Calculated properties

DFT (r2SCAN) predicts that KCu4Sb2 (R-3m) has an enthalpy of formation of -0.17 eV atom⁻¹.
SevenNet-0 (machine-learned potential) gives Nb2CoNi3Si4 (C222) an enthalpy of formation of -0.56 eV atom⁻¹.
DFT (r2SCAN) predicts that SrVO3 (P63/mmc) has an enthalpy of formation of -3.02 eV atom⁻¹.
PET-OMat-S (machine-learned potential) gives MgCdHg2Se4 (P3m1) (P3m1 order with 30% unlike pairs) an enthalpy of formation of -0.56 eV atom⁻¹.
DFT (r2SCAN) predicts that LaAuSn (P6_3/mmc) has an enthalpy of formation of -0.94 eV atom⁻¹.
DFT (r2SCAN) predicts that cubic perovskite SrTaO3 (Pm-3m) has an enthalpy of formation of -3.12 eV atom⁻¹.
r²SCAN+rVV10 predicts that Fr2SiSe4 (C2/m) has an enthalpy of formation of -1.01 eV atom⁻¹.
DFT (r2SCAN) predicts that LaAu5Al2 (Immm) has an enthalpy of formation of -0.57 eV atom⁻¹.
DFT (r2SCAN) predicts that SrPdAs2 (Cmcm) has an enthalpy of formation of -0.87 eV atom⁻¹.
mBEEF gives Sr3CdS4 (Pm-3m) an enthalpy of formation of -1.91 eV atom⁻¹.
DFT (r2SCAN) predicts that Cs3Ta(O2)4 (I-42m) has an enthalpy of formation of -1.57 eV atom⁻¹.
r²SCAN+rVV10 gives C12H14Cl4N4O2Pt (P-1) an enthalpy of formation of -0.33 eV atom⁻¹.